DFT results

Y-Rh-In compound YRh2In in P4/mmm by DFT (r2SCAN) → R at λ = 450 nm 39 %, R at λ = 550 nm 47 %, R at λ = 633 nm 54 %, R at λ = 650 nm 55 %
silver antimonide AgSb3 in R-3m by r2SCAN+rVV10 → R at λ = 450 nm 83 %, R at λ = 550 nm 82 %, R at λ = 633 nm 81 %, R at λ = 650 nm 81 %
Li4Pr3Ge4 in Immm by DFT (r2SCAN) → R at λ = 450 nm 44 %, R at λ = 550 nm 43 %, R at λ = 633 nm 45 %, R at λ = 650 nm 46 %
Ti-Pd-Cu compound Ti2Pd4Cu3 in C2/m by DFT (r2SCAN) → R at λ = 450 nm 56 %, R at λ = 550 nm 54 %, R at λ = 633 nm 55 %, R at λ = 650 nm 56 %
Sc6CSe3S2 in C2/m by DFT (r2SCAN) → R at λ = 450 nm 23 %, R at λ = 550 nm 19 %, R at λ = 633 nm 27 %, R at λ = 650 nm 30 %
titanium selenide Ti3Se2 in I4/mmm by r2SCAN+rVV10 → R at λ = 450 nm 38 %, R at λ = 550 nm 38 %, R at λ = 633 nm 43 %, R at λ = 650 nm 42 %
LaRhAl4 in Pmma by DFT (r2SCAN) → R at λ = 450 nm 57 %, R at λ = 550 nm 58 %, R at λ = 633 nm 58 %, R at λ = 650 nm 58 %
Ca-Au-In compound Ca6Au5In in Cmmm by DFT (r2SCAN) → R at λ = 450 nm 38 %, R at λ = 550 nm 55 %, R at λ = 633 nm 73 %, R at λ = 650 nm 75 %
TaNbNi in Ima2 by DFT (r2SCAN) → R at λ = 450 nm 53 %, R at λ = 550 nm 60 %, R at λ = 633 nm 61 %, R at λ = 650 nm 62 %
yttrium zinc silicide Y2Zn5Si in Cmcm by DFT (r2SCAN) → R at λ = 450 nm 50 %, R at λ = 550 nm 50 %, R at λ = 633 nm 56 %, R at λ = 650 nm 56 %
Au-Bi compound Au3Bi in P6_3/mmc by DFT (r2SCAN) → R at λ = 450 nm 59 %, R at λ = 550 nm 63 %, R at λ = 633 nm 69 %, R at λ = 650 nm 68 %
Ce-Pd-Ga compound CePd2Ga3 in P6/mmm by DFT (r2SCAN) → R at λ = 450 nm 44 %, R at λ = 550 nm 49 %, R at λ = 633 nm 58 %, R at λ = 650 nm 59 %
Mg-Ir-Al compound MgIr2Al2 in P4/mbm by DFT (r2SCAN) → R at λ = 450 nm 53 %, R at λ = 550 nm 53 %, R at λ = 633 nm 54 %, R at λ = 650 nm 54 %
La2MgZn5 in Cmcm by DFT (r2SCAN) → R at λ = 450 nm 60 %, R at λ = 550 nm 60 %, R at λ = 633 nm 56 %, R at λ = 650 nm 56 %
lanthanum rhodium zinc silicide La3Rh2Zn2Si4 in Immm by DFT (r2SCAN) → R at λ = 450 nm 49 %, R at λ = 550 nm 52 %, R at λ = 633 nm 48 %, R at λ = 650 nm 47 %
yttrium palladium germanide Y3Pd7Ge4 in C2/m by DFT (r2SCAN) → R at λ = 450 nm 48 %, R at λ = 550 nm 49 %, R at λ = 633 nm 51 %, R at λ = 650 nm 52 %
Ca-Pd-Cu-Sn compound CaPd4CuSn2 in R-3m by DFT (r2SCAN) → R at λ = 450 nm 42 %, R at λ = 550 nm 52 %, R at λ = 633 nm 57 %, R at λ = 650 nm 58 %
Ta-Nb-W compound TaNbW14 in Cmmm by DFT (r2SCAN) → R at λ = 450 nm 52 %, R at λ = 550 nm 54 %, R at λ = 633 nm 58 %, R at λ = 650 nm 59 %
PrRu2Ge2 in I4/mmm by DFT (r2SCAN) → R at λ = 450 nm 40 %, R at λ = 550 nm 45 %, R at λ = 633 nm 49 %, R at λ = 650 nm 49 %
platinum tin silicide Pt4SnSi in R-3m by DFT (r2SCAN) → R at λ = 450 nm 55 %, R at λ = 550 nm 59 %, R at λ = 633 nm 64 %, R at λ = 650 nm 65 %
NbRuGa in P-62m by DFT (r2SCAN) → R at λ = 450 nm 56 %, R at λ = 550 nm 59 %, R at λ = 633 nm 60 %, R at λ = 650 nm 60 %
Hf-Pt-Au compound Hf2Pt3Au3 in R32 by DFT (r2SCAN) → R at λ = 450 nm 50 %, R at λ = 550 nm 50 %, R at λ = 633 nm 51 %, R at λ = 650 nm 51 %
La-Au-In compound LaAu3In4 in P4/mmm by DFT (r2SCAN) → R at λ = 450 nm 62 %, R at λ = 550 nm 59 %, R at λ = 633 nm 60 %, R at λ = 650 nm 60 %
Mg-Au-Ga compound Mg3Au3Ga8 in Immm by DFT (r2SCAN) → R at λ = 450 nm 70 %, R at λ = 550 nm 69 %, R at λ = 633 nm 70 %, R at λ = 650 nm 70 %
Sr-Zn-Bi compound Sr3Zn2Bi4 in C2/m by r2SCAN+rVV10 → R at λ = 450 nm 46 %, R at λ = 550 nm 45 %, R at λ = 633 nm 43 %, R at λ = 650 nm 42 %
sodium cadmium germanide Na6CdGe2 in C2/m by DFT (r2SCAN) → R at λ = 450 nm 48 %, R at λ = 550 nm 48 %, R at λ = 633 nm 50 %, R at λ = 650 nm 50 %
Mg-Pd-In compound MgPd12In3 in P4/mmm by DFT (r2SCAN) → R at λ = 450 nm 61 %, R at λ = 550 nm 66 %, R at λ = 633 nm 64 %, R at λ = 650 nm 64 %
Zr3CoB7 in Cmcm by DFT (r2SCAN) → R at λ = 450 nm 44 %, R at λ = 550 nm 48 %, R at λ = 633 nm 50 %, R at λ = 650 nm 50 %
Ca-V-Ir compound Ca2VIr3 in P6_3/mmc by DFT (r2SCAN) → R at λ = 450 nm 55 %, R at λ = 550 nm 58 %, R at λ = 633 nm 62 %, R at λ = 650 nm 63 %
zirconium rhodium palladium boride Zr2Rh4Pd2B in I4/mmm by DFT (r2SCAN) → R at λ = 450 nm 56 %, R at λ = 550 nm 53 %, R at λ = 633 nm 55 %, R at λ = 650 nm 57 %
Ca2ScPd2 in P4/mbm by DFT (r2SCAN) → R at λ = 450 nm 47 %, R at λ = 550 nm 49 %, R at λ = 633 nm 56 %, R at λ = 650 nm 57 %
gold gallium germanide Au6GaGe2 in C2/m by DFT (r2SCAN) → R at λ = 450 nm 66 %, R at λ = 550 nm 73 %, R at λ = 633 nm 75 %, R at λ = 650 nm 76 %